KLiS [P63/mmc] by PBEsol => unit-cell volume 133.1 Å³, number of atoms in the cell 6
LiOsO2F2 [P2/c] by r2SCAN => cell volume 131.8 Å³, number of atoms in the cell 12, volume per atom 10.98 Å³